DFT results

Within r²SCAN, for the best-conducting or the mean polarisation, Ca2Al3Si4 in Cmc21 is found to have an energy of the lowest plasmon for the best-conducting or the mean polarisation of 15.10 eV. Within PBEsol, for the best-conducting or the mean polarisation, Al1 Mg1 Pd2 in Fm-3m, #225 (wavelength: 633, thickness: 10) is found to have an energy of the lowest plasmon for the best-conducting or the mean polarisation of 15.87 eV. Within r²SCAN, for the best-conducting or the mean polarisation, Ac1 Ba3 Ga1 Si7 in P-6m2, #187 (remark: above a zero of ε1 at 2.16 eV that is too damped to count) is found to have an energy of the lowest plasmon for the best-conducting or the mean polarisation of 12.26 eV. Within r²SCAN+rVV10, for the best-conducting or the mean polarisation, Ca2 In1 N1 in Cmcm, #63 (wavelength: 633, thickness: 10) (remark: above a zero of ε1 at 0.43 eV that is too damped to count) is found to have an energy of the lowest plasmon for the best-conducting or the mean polarisation of 11.19 eV. Bi2 Li1 in I4/mmm, #139 was studied in r²SCAN, for the best-conducting or the mean polarisation, where its energy of the lowest plasmon for the best-conducting or the mean polarisation equals 4.69 eV. Sb1 Sn2 Te2 in I4/m, #87 was studied in r²SCAN, for the best-conducting or the mean polarisation (remark: above a zero of ε1 at 0.12 eV that is too damped to count), where its energy of the lowest plasmon for the best-conducting or the mean polarisation equals 15.03 eV. Within r²SCAN+rVV10, for the best-conducting or the mean polarisation, B2 C2 Y1 in P4/mbm, #127 is found to have an energy of the lowest plasmon for the best-conducting or the mean polarisation of 1.66 eV. Within r²SCAN, for the best-conducting or the mean polarisation, LiMg2In2 in Cmcm is found to have an energy of the lowest plasmon for the best-conducting or the mean polarisation of 11.51 eV. Within r²SCAN, for the best-conducting or the mean polarisation, Cl2 Hf3 Tc1 in P4mm, #99 is found to have an energy of the lowest plasmon for the best-conducting or the mean polarisation of 21.39 eV. SbBr2 in I4/mcm was studied in r²SCAN+rVV10, for the best-conducting or the mean polarisation, where its energy of the lowest plasmon for the best-conducting or the mean polarisation equals 3.05 eV. Dy4 S6 Ti1 in C2/m, #12 was studied in r²SCAN, for the best-conducting or the mean polarisation (remark: above a zero of ε1 at 0.80 eV that is too damped to count), where its energy of the lowest plasmon for the best-conducting or the mean polarisation equals 2.23 eV. Within PBEsol, for the best-conducting or the mean polarisation, Cu4 Ge4 Y3 in Immm, #71 (wavelength: 300, thickness: 10) is found to have an energy of the lowest plasmon for the best-conducting or the mean polarisation of 15.23 eV.